Simulation summary

We ran DFT (r2SCAN) on an isolated Cu solute atom in tetragonal WB and found that its Cu solution energy E_sol is 1.22 eV, its heat of solution of copper at its solubility limit is 1.22 eV, its ΔV per Cu atom is -1.8 Å³ and its enthalpy of solution at saturation relative to that from the pure element is 0.00 eV.